Simulation summary

* cyclotriborazane (B3H12N3): r²SCAN+rVV10 shifted to the HSE06 gap refractive index at 589 nm (along a) 1.59, refractive index at 589 nm (along b) 1.55, refractive index at 589 nm (along c) 1.56
* GaMn2Y6 (Immm, no. 71): r2SCAN electrons per atom (filled shells, Ga 4p) 2.6, band centre from the Fermi level (filled shells, Ga 4p) -1.62 eV
* tetrafluoroammonium tetrafluoroborate (Pbcm, no. 57): r²SCAN+rVV10 shifted to the HSE06 gap refractive index at long wavelengths 1.38, electronic permittivity 1.89, refractive index at 589 nm 1.38, birefringence at long wavelengths 0.008, birefringence at 589 nm 0.008, Abbe number 110
* Li8Nb2O9 (P-1, no. 2), nitrogen replacing oxygen (N(O)), site 2i at 0.1 0.38 0.66: HSE06 (remark: further charges may be stable) transition level above valence band (+3/+2) 1.12 eV, transition level below conduction band (+3/+2) 3.81 eV, transition level above valence band (+2/-1) 1.98 eV, transition level below conduction band (+2/-1) 2.96 eV
* P63/mmc SrIn2P2(0001) covered by P21/c NdPO4(001): r²SCAN+rVV10 with HSE06 band edges (remark: 4f levels left out) valence offset (film less substrate) -4.59 eV, conduction offset (film less substrate) 1.93 eV
* TaGe (P213): r2SCAN shear modulus 98.7 GPa, Young's modulus 252 GPa, Poisson ratio 0.28, density 12.6 g/cm³, hydrostatic bulk modulus 188 GPa, universal anisotropy index 0.10
* AgIn2Mg (I4/mmm, no. 139): r2SCAN calculated band gap 0.00 eV
* NiSb3 (Im-3): r2SCAN quadrupole coupling size (Sb) 132 MHz, highest NQR line (Sb) 35.7 MHz
* chalcopyrite zinc silicon arsenide: PBEsol volume 21.4 Å³/atom
* V9O22 (P1): r²SCAN+U other spins edge below the valence band top 1.36 eV, other spins edge above the conduction band bottom 0.03 eV
* germanium monoxide (Pca21, no. 29), carbon replacing oxygen (C(O)): HSE06 (remark: further charges may be stable) transition level above valence band (-1/-2) 1.21 eV, transition level below conduction band (-1/-2) 1.50 eV
* Ba3InLaSe6 (R-3c, no. 167): r²SCAN+rVV10 rms displacement along one axis at 298 K (Ba) 0.106 Å, rms displacement along one axis at 298 K (La) 0.096 Å, rms displacement along one axis at 298 K (In) 0.097 Å, rms displacement along one axis at 298 K (Se) 0.104 Å
* BaO8P2Pu (C2/m, no. 12): r2SCAN effective density of valence states at 300 K 6.8e+20 per cm³, distance to the next valence band of its spin 0.17 eV, distance to the valence top of the other spin 0.69 eV
* AgLaSi (I41md, no. 109), -2.4% biaxial strain in the (001) plane: PET-MAD-S 1.6 (machine-learned potential) lowest optical phonon at the zone centre (negative if imaginary) 77.75 cm⁻¹
* wurtzite GaN (P63mc), C on Ga's site next to Ca on Ga's site: HSE06 binding energy (positive if they attract) (C_Ga(+1) + Ca_Ga(0) → C_Ga–Ca_Ga(+1)) 1.86 eV, binding energy (positive if they attract) (C_Ga(+1) + Ca_Ga(-1) → C_Ga–Ca_Ga(0)) 1.53 eV
* GeMg2S4 (I-42m, no. 121): r2SCAN (remark: without LO-TO splitting) top optical phonon 399 cm-1
* ordered Ca0.8Sr0.2O (I4/m, no. 87): AM05 (remark: doubtful) mean electron mass 0.55 m_e
* CaYAuTe3 (P21/m): r²SCAN+rVV10 gap slope with pressure -51.5 meV/GPa, calculated gap slope with log volume 2.18 eV, calculated least direct gap slope with log volume 2.68 eV, hydrostatic bulk modulus 42.2 GPa
* CuSScSe (P3m1, no. 156): r2SCAN shear modulus 33 GPa, Young's modulus 88 GPa
* Cs3InP2 (P-1, no. 2), (1 1 0) surface plane, Cs termination above Cs and 2 Cs, from the bulk band edges: r²SCAN+rVV10 surface electron affinity 0.76 eV
* Fm-3m ScAs(100)/Cmcm BaCu4S3(010) stack: r²SCAN+rVV10 shortest distance across 2.40 Å, interface dipole 1.86 eV
* TiVO4 (C2/m): r²SCAN+U rms displacement along one axis at 298 K (Ti) 0.066 Å, rms displacement along one axis at 298 K (V) 0.062 Å, rms displacement along one axis at 298 K (O) 0.084 Å
* Y2C/ZnTe(110) contact: r²SCAN with HSE06 band edges (remark: this method failed its lab check) electron barrier 0.59 eV, hole barrier 1.36 eV
* BiSb3S4Te2 (Cm), +2% uniaxial strain along [010]: r²SCAN+D3(BJ) (remark: doubtful) longest distance from Bi to its first shell of neighbours 2.868 Å